First-principles data

Crystal; Space group; Case; experimental value; Theory; Result
Sr2CuO3; Immm; -; -; PBEsol; "lowest optical phonon at the zone centre (negative if imaginary) 120.2 cm⁻¹; mean linear thermal expansion coefficient at 300 K 12.23 10⁻⁶/K; mean Grüneisen parameter at 300 K 1.533; heat capacity at constant pressure at 300 K 132.24 J/(mol K); entropy at 298.15 K 148.56 J/(mol K)"
TaRh; P4/nmm; -; -; PET-OMAD-S (machine-learned potential); "lowest optical phonon at the zone centre (negative if imaginary) 114.7 cm⁻¹; mean linear thermal expansion coefficient at 300 K 6.276 10⁻⁶/K; mean Grüneisen parameter at 300 K 1.616; heat capacity at constant pressure at 300 K 48.36 J/(mol K); entropy at 298.15 K 74.34 J/(mol K)"
TaNbWMo; F-43m; -; -; PET-OMAD-S (machine-learned potential); "lowest optical phonon at the zone centre (negative if imaginary) 156.1 cm⁻¹; mean linear thermal expansion coefficient at 300 K 6.481 10⁻⁶/K; mean Grüneisen parameter at 300 K 1.760; heat capacity at constant pressure at 300 K 95.72 J/(mol K); entropy at 298.15 K 134.56 J/(mol K)"
BaAs2Bi; C2/m; -; -; PBEsol; "lowest optical phonon at the zone centre (negative if imaginary) 26.70 cm⁻¹; mean linear thermal expansion coefficient at 300 K 15.79 10⁻⁶/K; mean Grüneisen parameter at 300 K 1.157; heat capacity at constant pressure at 300 K 98.88 J/(mol K); entropy at 298.15 K 190.56 J/(mol K)"
wurtzite ZnSe; P63mc; at 3 GPa; "ZnSe (F-43m) at ambient pressure: linear thermal expansion coefficient 7.1 10⁻⁶/K (273 K); ZnSe (cubic, F-43m) at ambient pressure: linear thermal expansion coefficient 7 10⁻⁶/K; ZnSe (sphalerite, F-43m) at ambient pressure: linear thermal expansion coefficient 7.1 10⁻⁶/K, heat capacity 49 J/(mol K); ZnSe (zincblende, F-43m) at ambient pressure: Grüneisen parameter 0 (low-temperature limit, from thermal expansion)"; PET-OMAD-S (machine-learned potential); "lowest optical phonon at the zone centre (negative if imaginary) 46.45 cm⁻¹; mean linear thermal expansion coefficient at 300 K 5.332 10⁻⁶/K; thermal expansion coefficient across the c axis at 300 K 6.063 10⁻⁶/K; thermal expansion coefficient along the c axis at 300 K 3.870 10⁻⁶/K; mean Grüneisen parameter at 300 K 0.658; heat capacity at constant pressure at 300 K 47.14 J/(mol K)"
K2SnNbO6; Fm-3m; -; -; r²SCAN; "lowest optical phonon at the zone centre (negative if imaginary) 160.0 cm⁻¹; mean linear thermal expansion coefficient at 300 K 6.261 10⁻⁶/K; mean Grüneisen parameter at 300 K 1.183; heat capacity at constant pressure at 300 K 209.7 J/(mol K); entropy at 298.15 K 219.1 J/(mol K)"
Hf2TiAlC4; Pmmm; -; -; PET-OMAD-S (machine-learned potential); "lowest optical phonon at the zone centre (negative if imaginary) 111.2 cm⁻¹; mean linear thermal expansion coefficient at 300 K 8.438 10⁻⁶/K; mean Grüneisen parameter at 300 K 2.072; heat capacity at constant pressure at 300 K 154.64 J/(mol K); entropy at 298.15 K 151.44 J/(mol K)"
Zr4N; Pm-3m; -; -; r²SCAN; "lowest optical phonon at the zone centre (negative if imaginary) 165.0 cm⁻¹; mean linear thermal expansion coefficient at 300 K 6.021 10⁻⁶/K; mean Grüneisen parameter at 300 K 1.238; heat capacity at constant pressure at 300 K 115.25 J/(mol K); entropy at 298.15 K 151.05 J/(mol K)"
NbIr3; Pm-3m; -; -; PBEsol; "lowest optical phonon at the zone centre (negative if imaginary) 140.0 cm⁻¹; mean linear thermal expansion coefficient at 300 K 5.948 10⁻⁶/K; mean Grüneisen parameter at 300 K 2.288; heat capacity at constant pressure at 300 K 97.08 J/(mol K); entropy at 298.15 K 131.84 J/(mol K)"
AgIn3As2Te2; P-4m2; -; -; r²SCAN; "lowest optical phonon at the zone centre (negative if imaginary) 27.28 cm⁻¹; mean linear thermal expansion coefficient at 300 K 6.412 10⁻⁶/K; mean Grüneisen parameter at 300 K 0.730; heat capacity at constant pressure at 300 K 193.36 J/(mol K); entropy at 298.15 K 344.24 J/(mol K)"
KBeSb; P6_3/mmc; -; -; PBEsol; "lowest optical phonon at the zone centre (negative if imaginary) 46.01 cm⁻¹; mean linear thermal expansion coefficient at 300 K 17.58 10⁻⁶/K; thermal expansion coefficient across the c axis at 300 K 7.078 10⁻⁶/K; thermal expansion coefficient along the c axis at 300 K 38.57 10⁻⁶/K; mean Grüneisen parameter at 300 K 1.165; heat capacity at constant pressure at 300 K 67.74 J/(mol K)"
AuAs; Cmcm; -; -; r²SCAN; "lowest optical phonon at the zone centre (negative if imaginary) 67.02 cm⁻¹; mean linear thermal expansion coefficient at 300 K 15.53 10⁻⁶/K; mean Grüneisen parameter at 300 K 1.961; heat capacity at constant pressure at 300 K 50.28 J/(mol K); entropy at 298.15 K 88.32 J/(mol K)"
Sc4PSb3; Cmmm; -; -; PBEsol; "lowest optical phonon at the zone centre (negative if imaginary) 78.88 cm⁻¹; mean linear thermal expansion coefficient at 300 K 11.55 10⁻⁶/K; mean Grüneisen parameter at 300 K 1.587; heat capacity at constant pressure at 300 K 191.52 J/(mol K); entropy at 298.15 K 260.72 J/(mol K)"
Mo3Cr; Pm-3n; -; -; PET-OMAD-S (machine-learned potential); "lowest optical phonon at the zone centre (negative if imaginary) 131.4 cm⁻¹; mean linear thermal expansion coefficient at 300 K 4.925 10⁻⁶/K; mean Grüneisen parameter at 300 K 1.431; heat capacity at constant pressure at 300 K 93.16 J/(mol K); entropy at 298.15 K 115.28 J/(mol K)"
InAl5P6; C222; -; -; PBEsol; "lowest optical phonon at the zone centre (negative if imaginary) 85.74 cm⁻¹; mean electronic relative permittivity 8.719; mean linear thermal expansion coefficient at 300 K 3.102 10⁻⁶/K; mean Grüneisen parameter at 300 K 0.472; heat capacity at constant pressure at 300 K 252.2 J/(mol K); entropy at 298.15 K 275.6 J/(mol K)"
VS; P-6m2; -; -; PBEsol; "lowest optical phonon at the zone centre (negative if imaginary) 407.3 cm⁻¹; mean linear thermal expansion coefficient at 300 K 7.998 10⁻⁶/K; thermal expansion coefficient across the c axis at 300 K 7.822 10⁻⁶/K; thermal expansion coefficient along the c axis at 300 K 8.350 10⁻⁶/K; mean Grüneisen parameter at 300 K 1.607; heat capacity at constant pressure at 300 K 42.98 J/(mol K)"
SnGeSi2O8; Cmmm; -; -; PET-OMAD-S (machine-learned potential); "lowest optical phonon at the zone centre (negative if imaginary) 146.7 cm⁻¹; mean linear thermal expansion coefficient at 300 K 4.869 10⁻⁶/K; mean Grüneisen parameter at 300 K 1.188; heat capacity at constant pressure at 300 K 199.2 J/(mol K); entropy at 298.15 K 151.9 J/(mol K)"
ZrSn2O6; P-31m; -; -; r²SCAN; "lowest optical phonon at the zone centre (negative if imaginary) 110.7 cm⁻¹; mean linear thermal expansion coefficient at 300 K 4.167 10⁻⁶/K; mean Grüneisen parameter at 300 K 0.968; heat capacity at constant pressure at 300 K 170.01 J/(mol K); entropy at 298.15 K 157.05 J/(mol K)"
MgLaAgP2; P3m1; -; -; PET-OMAD-S (machine-learned potential); "lowest optical phonon at the zone centre (negative if imaginary) 92.41 cm⁻¹; mean linear thermal expansion coefficient at 300 K 13.66 10⁻⁶/K; thermal expansion coefficient across the c axis at 300 K 13.04 10⁻⁶/K; thermal expansion coefficient along the c axis at 300 K 14.89 10⁻⁶/K; mean Grüneisen parameter at 300 K 1.710; heat capacity at constant pressure at 300 K 118.35 J/(mol K)"
Ta3Te; Pm-3n; -; -; PET-OMAD-S (machine-learned potential); "lowest optical phonon at the zone centre (negative if imaginary) 93.03 cm⁻¹; mean linear thermal expansion coefficient at 300 K 8.588 10⁻⁶/K; mean Grüneisen parameter at 300 K 2.157; heat capacity at constant pressure at 300 K 97.80 J/(mol K); entropy at 298.15 K 152.08 J/(mol K)"
InGaPSb; P222_1; -; -; r²SCAN; "lowest optical phonon at the zone centre (negative if imaginary) 53.72 cm⁻¹; mean linear thermal expansion coefficient at 300 K 5.718 10⁻⁶/K; mean Grüneisen parameter at 300 K 0.715; heat capacity at constant pressure at 300 K 93.40 J/(mol K); entropy at 298.15 K 141.24 J/(mol K)"
AgPdO2; Pmmm; -; -; PBEsol; "lowest optical phonon at the zone centre (negative if imaginary) 116.0 cm⁻¹; mean linear thermal expansion coefficient at 300 K 5.821 10⁻⁶/K; mean Grüneisen parameter at 300 K 0.921; heat capacity at constant pressure at 300 K 82.52 J/(mol K); entropy at 298.15 K 96.92 J/(mol K)"
ScYN2; Pmmm; -; -; PET-OMAD-S (machine-learned potential); "lowest optical phonon at the zone centre (negative if imaginary) 121.3 cm⁻¹; mean linear thermal expansion coefficient at 300 K 9.489 10⁻⁶/K; mean Grüneisen parameter at 300 K 1.963; heat capacity at constant pressure at 300 K 81.52 J/(mol K); entropy at 298.15 K 77.08 J/(mol K)"
InNbO4; P2/c; -; -; PBEsol; "lowest optical phonon at the zone centre (negative if imaginary) 115.9 cm⁻¹; mean linear thermal expansion coefficient at 300 K 4.186 10⁻⁶/K; mean Grüneisen parameter at 300 K 0.829; heat capacity at constant pressure at 300 K 115.08 J/(mol K); entropy at 298.15 K 114.48 J/(mol K)"